DFT results

Crystal & Symmetry & Method & Result \\
\hline
Ta$_2$W$_6$NbCr & Amm2 & r2SCAN+rVV10 & cell volume (Z = 2) 318.2 Å³ \\
VCoGe$_2$ & P4/nmm & HSEsol & cell volume (Z = 2) 103.2 Å³; volume per atom 12.90 Å³ \\